First-principles data

compound, method, electron barrier from AlP into In0.75Ga0.25P [eV], hole barrier from AlP into In0.75Ga0.25P [eV], calculated energy gap of AlP [eV], calculated energy gap of In0.75Ga0.25P [eV]
AlP/In0.75Ga0.25P heterojunction grown on GaAs(001), HSE06 + spin-orbit coupling, 0.222, -0.493, 1.886, 1.615